DFT results

AgCu₃Cr₄O₁₂ [Im-3]; r2SCAN+U; E_above_hull 41 meV atom⁻¹; Fermi-level density of states 0.36 per eV per atom; Sommerfeld constant without mass enhancement 16.8 mJ/(mol K²); ρ 6.13 g/cm³
AgTiSnS4 [Imma]; r2SCAN meta-GGA; E_above_hull 0.0 meV atom⁻¹; cohesive energy per atom 4.09 eV/atom; Fermi-level density of states 0.26 per eV per atom; Sommerfeld constant without mass enhancement 4.34 mJ/(mol K²); ρ 4.48 g/cm³; heat of formation with spin-orbit effects included -0.851 eV/atom
ScPd2ZnGa2 [P-3m1]; r2SCAN meta-GGA; E_above_hull 87 meV atom⁻¹; cohesive energy per atom 3.87 eV/atom; Fermi-level density of states 0.45 per eV per atom; Sommerfeld constant without mass enhancement 6.42 mJ/(mol K²); ρ 7.99 g/cm³
Y₂InP [R-3m]; r2SCAN+rVV10; E_above_hull 76 meV atom⁻¹; cohesive energy per atom 4.90 eV/atom; Fermi-level density of states 0.43 per eV per atom; Sommerfeld constant without mass enhancement 4.00 mJ/(mol K²); ρ 5.17 g/cm³